DFT results

## Nb3N4 (I-4m2)
r2SCAN meta-GGA results
total spin moment per formula unit: 0.00 μB

## Ba2SrUO6 (Fm-3m)
r2SCAN meta-GGA results
total magnetic moment: 0.00 μB per formula unit

## Pd3Ga (Pm-3m)
DFT-LDA results
magnetic moment: 0.00 μB per formula unit

## YMnIrSi2 (I-4m2)
r2SCAN meta-GGA results
total spin moment per formula unit: 0.00 μB

## In3Ga (P4/mmm)
r2SCAN meta-GGA results
magnetic moment per formula unit: 0.00 μB

## CeVF6 (C2/m)
r2SCAN+U results
remark: the magnetic order is undecided
total magnetic moment: 3.00 μB per formula unit

## Ce3MgAlS7 (P63)
r2SCAN meta-GGA results
total magnetic moment per formula unit: 3.0 μB

## PtHf2Se4S2 (P3m1)
r2SCAN+D4 results
total magnetic moment: 0.00 μB/formula unit

## Ba2TbSbO6 (Fm-3m)
r2SCAN meta-GGA results
remark: other calculations of this phase find no net moment
total magnetic moment per formula unit: 6.0 μB

## SrGd2Fe2O7 (Cmc21)
r2SCAN+U results
magnetic moment per formula unit: 0.00 μB

## K2NiF4-type SRO214
r2SCAN meta-GGA results
remark: the magnetic order is undecided
magnetic moment: 2.00 μB/formula unit

## Mn2As2O7 (C2/m)
r2SCAN meta-GGA results
total spin moment: 0.00 μB per formula unit